Calculated properties

compound  symmetry  method  Ce atomic magnetic moment μ(Ce) [μB]
thallium calcium cerium bromide (TlCaCeBr6)  P-31c, trigonal  r²SCAN+U  1.01